Computed values

a film of BaNbO3(100) on CaCl2(010) was studied in r2SCAN+rVV10 (remark: this method failed a lab check: work of separation), where its work of separation equals 0.976 J/m².